Computed values

We ran r²SCAN on Rb<sub>2</sub>ZnPu<sub>3</sub>O<sub>12</sub> (space group R-3m) and found that its E above hull is 61 meV atom⁻¹, its crystal binding energy relative to isolated atoms is 4.93 eV atom⁻¹, its calculated density is 6.32 g/cm^3 and its ΔH<sub>f</sub> (incl. SOC) is -2.418 eV atom⁻¹.